{"formula": "Pd8Mo2V", "sg": "C2/m, no. 12", "xc": "r²SCAN", "nearest-neighbour Mo–Mo distance [Å]": 2.63, "minimum molybdenum–palladium bond distance d_min [Å]": 2.70, "nearest-neighbour Pd–Pd distance [Å]": 2.71, "minimum vanadium–palladium bond distance d_min [Å]": 2.73}
{"formula": "Am2Ba3O7", "sg": "I4/mmm, no. 139", "xc": "r²SCAN", "minimum americium–oxygen bond distance d_min [Å]": 2.19, "minimum barium–oxygen bond distance d_min [Å]": 2.54}
{"formula": "orthorhombic perovskite lutetium cobalt oxide", "xc": "r²SCAN+U", "minimum cobalt–oxygen bond distance d_min [Å]": 1.91, "minimum lutetium–oxygen bond distance d_min [Å]": 2.17}
{"formula": "MoO5P", "sg": "Fdd2, no. 43", "xc": "r²SCAN+U", "minimum phosphorus–oxygen bond distance d_min [Å]": 1.53, "minimum molybdenum–oxygen bond distance d_min [Å]": 1.71}
{"formula": "Rh3CeBa4O12", "sg": "C2/m, no. 12", "xc": "r²SCAN", "minimum rhodium–oxygen bond distance d_min [Å]": 1.96, "minimum cerium–oxygen bond distance d_min [Å]": 2.20, "minimum barium–oxygen bond distance d_min [Å]": 2.81}
{"formula": "Ag2Sr6NS", "sg": "P21/c, no. 14", "xc": "r²SCAN+rVV10", "minimum strontium–nitrogen bond distance d_min [Å]": 2.60, "minimum strontium–sulfur bond distance d_min [Å]": 2.93, "minimum strontium–silver bond distance d_min [Å]": 3.28}
{"formula": "Ca2ZnAl2", "sg": "C2/m", "xc": "r²SCAN", "minimum zinc–aluminum bond distance d_min [Å]": 2.61, "minimum calcium–aluminum bond distance d_min [Å]": 3.16}
{"formula": "RhZrB4", "sg": "Pbam, no. 55", "xc": "r²SCAN", "nearest-neighbour B–B distance [Å]": 1.69, "minimum rhodium–boron bond distance d_min [Å]": 2.21, "minimum zirconium–boron bond distance d_min [Å]": 2.55}
{"formula": "CuF2·2H2O", "sg": "C2/m", "xc": "r²SCAN+U+rVV10", "minimum oxygen–hydrogen bond distance d_min [Å]": 0.98, "minimum hydrogen–fluorine bond distance d_min [Å]": 1.65, "minimum copper–fluorine bond distance d_min [Å]": 1.92}
{"formula": "Ca9As3N2", "sg": "P-3m1", "xc": "r²SCAN", "minimum calcium–nitrogen bond distance d_min [Å]": 2.31, "minimum calcium–arsenic bond distance d_min [Å]": 3.36}
{"formula": "ordered Hf0.5Ti1.5CSb", "sg": "P3m1, no. 156", "xc": "r²SCAN", "minimum titanium–carbon bond distance d_min [Å]": 2.18, "minimum hafnium–carbon bond distance d_min [Å]": 2.26, "minimum titanium–antimony bond distance d_min [Å]": 2.88}
{"formula": "HfCa4N4", "sg": "P-1, no. 2", "xc": "r²SCAN", "minimum hafnium–nitrogen bond distance d_min [Å]": 2.05, "minimum calcium–nitrogen bond distance d_min [Å]": 2.37}
{"formula": "Pu2HgLiO8", "sg": "Cmmm, no. 65", "xc": "r²SCAN", "minimum plutonium–oxygen bond distance d_min [Å]": 1.81, "minimum lithium–oxygen bond distance d_min [Å]": 2.01, "minimum mercury–oxygen bond distance d_min [Å]": 2.03}
{"formula": "RbCs4F6", "sg": "R-3c, no. 167", "xc": "r²SCAN", "minimum rubidium–fluorine bond distance d_min [Å]": 2.69, "minimum cesium–fluorine bond distance d_min [Å]": 2.87}
{"formula": "GaPdHf", "sg": "P-62m, no. 189", "xc": "r²SCAN", "minimum palladium–gallium bond distance d_min [Å]": 2.58, "minimum hafnium–palladium bond distance d_min [Å]": 2.80}
{"formula": "Tl2LiPSe4", "sg": "I-4, no. 82", "xc": "r²SCAN+rVV10", "minimum phosphorus–selenium bond distance d_min [Å]": 2.22, "minimum lithium–selenium bond distance d_min [Å]": 2.51, "minimum thallium–selenium bond distance d_min [Å]": 3.20}